First-principles data

Calculations on TaVN (P31m) with MACE-MPA-0 (machine-learned potential) yield a lowest optical phonon at the zone centre (negative if imaginary) of 96.96 cm⁻¹. Calculations on K4Zn2GeSi (Amm2) with r2SCAN yield a mean electron mass of 0.77 m_e. Calculations on CsKSn2O3 (R-3m) with r2SCAN+rVV10 yield a volume of 23.2 Å³/atom. Calculations on Cu2CdSiSeTe3 (Cm) with SevenNet-l3i5 (machine-learned potential) (remark: without LO-TO splitting) yield a top optical phonon of 343 cm-1. With r2SCAN, we obtain for TiTa2Te4 (C2/m) a largest spin moment within a sphere of 1.21 μB. Calculations on a SiC(110) [F-43m]/SrN2O6(110) junction with r2SCAN+rVV10 yield a work of separation of 1.17 J/m², a shortest distance across of 1.49 Å and an interface dipole of 1.53 eV. With vdW-DF-C09, we obtain for Na2AuCoO4 (Pm) a net moment of 0.00 μB/atom. Calculations on interstitial H in BaLaAgSe2S (Cmcm) with HSE06 yield a transition level above valence band (+1/-1) of 1.60 eV and a transition level below conduction band (+1/-1) of 0.71 eV. Calculations on H_i in Ba2Zr7O16 (R-3) with DD-RSH-CAM yield a transition level above valence band (+1/-1) of 4.82 eV and a transition level below conduction band (+1/-1) of 1.67 eV. With r2SCAN, we obtain for Ta3Ru4Zn (Pmmm) a states at the Fermi level of 0.36 per eV per atom. Calculations on Ga2AlP2As (P3m1) with r2SCAN yield a volume of 21.1 Å³/atom. Calculations on K2WMo2ReO12 (R-3m) (spin-orbit: if heavy) with Ziman's formula (on r2SCAN's electron-phonon coupling, with PBEsol's spin-orbit correction) yield a rise of the phonon-limited resistivity with temperature at 300 K of 0.512 % per K. Calculations on SrPd2Ga5 (Immm) with r2SCAN yield a field gradient Vzz (Sr) of 5.06 ×10²¹ V/m², a field gradient's asymmetry (Sr) of 0.06, a quadrupole coupling size (Sr) of 37.3 MHz, a highest NQR line (Sr) of 6.22 MHz, a field gradient Vzz (Pd) of -1.38 ×10²¹ V/m² and a field gradient's asymmetry (Pd) of 0.96. With r2SCAN, we obtain for Cs2NaCmF6 (Fm-3m) a volume of 19.2 Å³/atom. Calculations on Li2ZnSiS4 (I-42m) with WC yield an energy of formation of -1.01 eV/atom. Calculations on Cu3AsS4 (Pm) with PET-OMAD-S (machine-learned potential) yield an energy relative to the Pmn21 order of 74.12 meV/atom. With r2SCAN with HSE06 band edges, we obtain for La_Sr in Ba3SrZn2W2O12 (R3m) (under the most favorable growth conditions for the defect) (remark: further charges may be stable) a formation energy with Fermi level in mid gap of -0.71 eV. Calculations on CsRb3In2Br6 (C2/m) with r2SCAN+rVV10 yield a mean Bader charge (Cs) of 0.82 e, a mean Bader charge (Rb) of 0.84 e, a mean Bader charge (In) of 0.72 e and a mean Bader charge (Br) of -0.80 e. With r2SCAN, we obtain for Ba2CdSnO5 (Ima2) a density of 6.51 g/cm³, an energy above competing phases of 83 meV/atom and a cohesive energy of 4.74 eV/atom. With r2SCAN+rVV10, we obtain for In2Bi (I4/mmm) a states at the Fermi level of 0.49 per eV per atom. Calculations on ScRu2Al2 (P4/mbm) with r2SCAN yield a nearest neighbours (Ru–Al) of 2.56 Å and a nearest neighbours (Sc–Ru) of 2.67 Å. With r2SCAN, we obtain for La3Au8Al3 (C2/m) a reflectance (450 nm) of 52 %, a reflectance (550 nm) of 55 %, a reflectance (633 nm) of 56 % and a reflectance (650 nm) of 57 %. With HSE06 + spin-orbit coupling, we obtain for holes in the valence band of Sr(OH)2 (Pnma) a Seebeck coefficient at 900 K (doping 1e+18 per cm³) of 842 μV/K, a Seebeck coefficient at 900 K (doping 1e+19 per cm³) of 644 μV/K, a Seebeck coefficient at 900 K (doping 1e+20 per cm³) of 446 μV/K and a Seebeck coefficient at 900 K (doping 1e+21 per cm³) of 251 μV/K. With r2SCAN+rVV10, we obtain for Immm Nb3B4(001) on Fm-3m Li2O(111) a shortest distance across of 2.36 Å and an interface dipole of 3.33 eV. With PBEsol, we obtain for L12 Fe3Ga (-1% isotropic strain within the (001) plane) a lowest optical phonon at the zone centre (negative if imaginary) of 189.8 cm⁻¹. Calculations on Ba2MgSn7 (P-4m2) with r2SCAN yield a wavelength (dip in reflectance) of 420 nm and a reflectance (dip in reflectance) of 59 %. With r2SCAN+rVV10, we obtain for amorphous C0.35B0.3N0.19Si0.16 (2.620 g/cc) (remark: a learned potential made the glass) an electronic dielectric constant of 9.17 and a static dielectric constant of 14.1. Calculations on amorphous Al0.57B0.35Si0.08O1.54 with r2SCAN+rVV10 (remark: a learned potential made the glass; this method failed its lab check; its conductivities tend to be low) yield a Allen-Feldman thermal conductivity (600 K) of 1.27 W/(m K). Calculations on Li2FeF5 (C2/c) with r2SCAN+U yield a hole mass (along b) of 13 m_e and a hole mass (along [101]) of 28 m_e. Calculations on Cu2Mn3O8 (C2/m) (T/K = 300) with r2SCAN+U yield a lattice thermal conductivity within one 100 nm grain (a) of 5.0 W/(m K), a lattice thermal conductivity within one 100 nm grain (b) of 10 W/(m K) and a lattice thermal conductivity within one 100 nm grain (c) of 8.9 W/(m K). Calculations on Rb2KRhCl6 (P-3m1) with r2SCAN+rVV10 yield an electron density of states mass of 4.7 m_e, an effective density of conduction states at 300 K of 2.5e+20 per cm³, a distance to the next conduction band of 0.28 eV, a hole mass of 8.2 m_e, a hole density of states mass of 17 m_e and an effective density of valence states at 300 K of 1.8e+21 per cm³. Calculations on Ag2BiScS4 (P2/m) with r2SCAN + spin-orbit coupling (remark: The undoped crystal's own electrons and holes change the coefficient by 10 μV/K or more up to 10¹⁸ per cm³ at 900 K, and the second set's often at heavier doping and lower temperature too. Those values hang on the gap, and on giving electrons and holes the same relaxation time. r2SCAN usually makes a gap too narrow. HSE06 gives these bands a gap of 1.15 eV) yield a undoped conductivity over relaxation time (best conducting, 600 K) of 0.0027 ×10¹⁸ per Ω m s, a undoped conductivity over relaxation time (best conducting, 900 K) of 0.087 ×10¹⁸ per Ω m s, a undoped conductivity over relaxation time (second, 600 K) of 0.0014 ×10¹⁸ per Ω m s, a undoped conductivity over relaxation time (second, 900 K) of 0.054 ×10¹⁸ per Ω m s, a undoped conductivity over relaxation time (third, 600 K) of 0.00088 ×10¹⁸ per Ω m s and a undoped conductivity over relaxation time (third, 900 K) of 0.038 ×10¹⁸ per Ω m s.